Computed values

compound	symmetry	case	functional	result
InCrF4	C2/c	-	r2SCAN+U	ω_max 621 cm-1; highest Γ-point LO phonon wavenumber 612 cm-1; arithmetic mean of the phonon frequencies 259 cm-1; Debye characteristic temperature from the first moment of the phonon spectrum 497 K; width of the widest forbidden frequency range between phonon bands 0 cm-1; phonon zero-point energy EZP 48.2 meV per atom
trigonal TiVInC	P-3m1, no. 164	Sn at the In position, site fraction 1/8	r2SCAN+rVV10	DOS within ~0.4 eV of EF 0.521 states/eV per atom
orthorhombic ScAuZn	Immm, no. 71	-	DFT (r2SCAN)	CIELAB lightness 76; colour parameter a* 3; b* value 1; metric chroma C*ab 3
ScCo2Al	Fm-3m	-	DFT (r2SCAN)	CIELAB lightness 76; colour parameter a* 1; b* value 2; metric chroma C*ab 2
monoclinic In2SiTe6	C2/c, no. 15	holes	HSE06 + spin-orbit coupling	peak thermoelectric power factor per relaxation time at 300 K 12 ×10¹⁰ W/(m K² s); peak thermoelectric power factor per relaxation time at 600 K 18 ×10¹⁰ W/(m K² s); peak thermoelectric power factor per relaxation time at 900 K 20 ×10¹⁰ W/(m K² s)
orthorhombic ScPdGa	Pnma, no. 62	(201) slab	DFT (PBEsol)	electron work function 3.75 eV
monoclinic InSb2S4Cl	C2/m, no. 12	Sn at the In position	r2SCAN+rVV10 with HSE06 band edges	unpaired-electron count n_unp at a net charge of +1 0.00; unpaired-electron count n_unp at a net charge of 0 1; unpaired-electron count n_unp at a net charge of -1 0.00
alpha-calcium pyrophosphate	-	300 K	DFT (r2SCAN)	lattice thermal conductivity (κl) along [100] 1.3 W/mK; b-axis lattice thermal conductivity 1.3 W/mK; lattice thermal conductivity along [001] 1.4 W/mK
hexagonal calcium iridate (CaIrO3)	P6322, no. 182	-	DFT (r2SCAN)	on-site magnetic moment m_Ir 0.22 μB; on-site magnetic moment m_O 0.06 μB
Sc4SbTeSe2	P2/m	-	DFT (r2SCAN)	unscreened Drude plasma frequency ħω_p 3.41 eV; smallest principal value of unscreened ħω_p 2.87 eV; lowest plasmon energy ħω_pl 17.30 eV; solar energy absorption of an opaque layer 55 %; visible light transmission (VLT) through a 10 nm film 52 %; width of the hyperbolic frequency range 0.18 eV
trigonal HgTiTeO6	P-31c, no. 163	-	r2SCAN shifted to the HSE06 gap	direct absorption edge (α = 1 μm⁻¹) 3.83 eV; calculated optical absorption onset relative to Eg 0.87 eV; direct absorption edge (α = 10 μm⁻¹) 4.42 eV; direct contribution to the absorption coefficient at 589 nm 0.00 per μm; ideal PCE at 0.5 μm absorber thickness (direct transitions only) 0.2 %
W3Ru2Ni	P4/mmm	-	DFT (r2SCAN)	formation energy per atom 0.11 eV per atom